Crystal, Space group, Case, Functional, Remark, Seebeck coefficient S at T = 600 K and doping concentration 1e+18 cm⁻³ [μV/K], Seebeck coefficient S at T = 600 K and doping concentration 1e+19 cm⁻³ [μV/K], Seebeck coefficient S at T = 600 K and doping concentration 1e+20 cm⁻³ [μV/K], Seebeck coefficient S at T = 600 K and doping concentration 1e+21 cm⁻³ [μV/K]
ScTaIr2Sb2, Pmn21, electrons, HSE06 + SOC, -, -534, -338, -165, -58
SnGeS3, P21/c, holes, r²SCAN + SOC, -, 566, 369, 185, 75
AgCuZnSnTe4, I-4, holes, r²SCAN + SOC, "The undoped crystal's own electrons and holes change the coefficient by 10 μV/K or more up to 10²⁰ per cm³ at 300 K, up to 10²⁰ at 600 K and up to 10²⁰ at 900 K, and the second set's often at heavier doping and lower temperature too. Those values, of which some even have their sign reversed, hang on the overlap, and on giving electrons and holes the same relaxation time. r2SCAN can close a real gap. HSE06 gives these bands a gap of 0.24 eV", -24, -16, 55, 68
Ba3Sr3Sb2N2, P63/mmc, electrons, r²SCAN + SOC, "The undoped crystal's own electrons and holes change the coefficient by 10 μV/K or more up to 10¹⁸ per cm³ at 900 K, and the second set's often at heavier doping and lower temperature too. Those values hang on the gap, and on giving electrons and holes the same relaxation time. r2SCAN usually makes a gap too narrow. HSE06 gives these bands a gap of 1.25 eV", -582, -386, -206, -72